r²SCAN predicts that tetragonal Ho1 Li1 Mg1 N4 W1 [I-4, No. 82] has a cell volume of 218.9 Å³ and a number of formula units Z of 2.
r²SCAN gives GeSiH2 [P3m1] a cell volume of 71.52 Å³, a number of formula units Z of 1 and a volume per atom of 17.88 Å³.
HSE06+D3 predicts that YAgP2S6 [P-31c] has a cell volume (20 atoms) of 428.6 Å³.
PET-MAD-S 1.6 (machine-learned potential) gives TiMoSe4 [Imma] a cell volume of 508.2 Å³ and a number of formula units Z of 4.
HISS predicts that orthorhombic Al4 Cu1 Ir2 Ni1 [Cmmm, No. 65] has a cell volume (16 atoms) of 204.6 Å³.
MS0 predicts that hexagonal Ca1 Cd1 H1 P1 [P6_3mc, No. 186] has a cell volume of 153.8 Å³ and a number of atoms in the cell of 8.
r²SCAN gives orthorhombic Ba1 Mg6 [Pnma, No. 62] a cell volume (Z = 4) of 778.7 Å³.
HISS gives trigonal Ca1 H6 La1 Na1 [P3, No. 143] a cell volume of 114.2 Å³, a number of formula units Z of 1 and a volume per atom of 12.69 Å³.
PET-OMat-S (machine-learned potential) predicts that monoclinic Al7 N8 Sc1 [Cm, No. 8] has a cell volume of 354.4 Å³, a number of formula units Z of 2 and a volume per atom of 11.08 Å³.
r²SCAN predicts that hexagonal Sn1 Y1 Zn1 [P6_3/mmc, No. 194] has a cell volume of 277.9 Å³ and a number of formula units Z of 4.
r2SCAN+D3(BJ) gives HfZrTaS6 [Cm] a cell volume (18 atoms) of 383.9 Å³.
GGA-PBEsol predicts that tetragonal Cs1 Ga1 Te2 [P4_2/m, No. 84] has a cell volume (8 atoms) of 413.6 Å³.
PET-MAD-S 1.6 (machine-learned potential) predicts that Ruddlesden–Popper KLaTiO4 has a cell volume of 198.2 Å³ and a number of formula units Z of 2.
GGA-PBEsol predicts that monoclinic Co2 Fe3 Mn2 [C2/m, No. 12] has a cell volume (Z = 2) of 150.6 Å³.
HSE predicts that trigonal C1 Ge3 Sn4 [P3m1, No. 156] has a cell volume of 202.5 Å³ and a number of atoms in the cell of 8.
r²SCAN predicts that cubic Ca7 O8 Pb1 [Fm-3m, No. 225] has a cell volume of 916.5 Å³, a number of atoms in the cell of 64 and a volume per atom of 14.32 Å³.
GGA-PBEsol gives cubic Co4 Sc1 Zr1 [F-43m, No. 216] a cell volume of 309.7 Å³, a number of atoms in the cell of 24 and a volume per atom of 12.90 Å³.
DFT-LDA gives cubic B3 Ga1 N4 [P-43m, No. 215] a cell volume of 56.74 Å³, a number of atoms in the cell of 8 and a volume per atom of 7.093 Å³.
MACE-MPA-0 (machine-learned potential) predicts that orthorhombic Cs1 O2 Rb1 [Pmmn, No. 59] has a cell volume of 622.8 Å³ and a number of formula units Z of 6.
optB86b-vdW predicts that rhombohedral Hf1 Pt2 Te6 [R-3, No. 148] has a cell volume (hexagonal axes) of 756.2 Å³ and a number of atoms in the cell of 27.
GGA-PBE gives hexagonal Ag1 As1 Sr1 [P6_3/mmc, No. 194] a cell volume (6 atoms) of 154.6 Å³.
r2SCAN+rVV10 predicts that tetragonal Ca1 Co1 Si1 [P4/nmm, No. 129] has a cell volume (Z = 2) of 108.1 Å³.
MACE-MPA-0 (machine-learned potential) gives orthorhombic magnesium gallium oxide (MgGa2O4) [Cmcm, No. 63] a cell volume of 271.7 Å³, a number of atoms in the cell of 28 and a volume per atom of 9.705 Å³.
rVV10 predicts that hexagonal bismuth tellurium chloride (BiTeCl) [P6_3mc, No. 186] has a cell volume (6 atoms) of 201.6 Å³ and a volume per atom of 33.60 Å³.
r²SCAN predicts that trigonal Au1 In1 Pd1 Sn1 [P3m1, No. 156] has a cell volume of 84.83 Å³, a number of formula units Z of 1 and a volume per atom of 21.21 Å³.
PET-OMat-S (machine-learned potential) gives HfMo2N3 [P-3m1] a cell volume (6 atoms) of 63.97 Å³.
PET-OMat-S (machine-learned potential) predicts that Ga3AlP3N [Pmm2] has a cell volume of 143.5 Å³ and a number of atoms in the cell of 8.
MACE-MPA-0 (machine-learned potential) gives trigonal Al2 Mn1 Pd9 [P-3m1, No. 164] a cell volume of 181.5 Å³ and a number of atoms in the cell of 12.
r²SCAN gives MgWO4·2H2O [P21/c] a cell volume of 551.0 Å³ and a number of atoms in the cell of 48.
r²SCAN gives monoclinic Ag1 Ca8 Rh2 [Cm, No. 8] a cell volume (Z = 2) of 667.5 Å³.
MS-PBEl predicts that Pt4Se [P-421c] has a cell volume of 157.7 Å³, a number of atoms in the cell of 10 and a volume per atom of 15.77 Å³.
r²SCAN gives tetragonal Fe6 Sb5 Ta4 Ti1 [I-4, No. 82] a cell volume of 527.0 Å³ and a number of atoms in the cell of 32.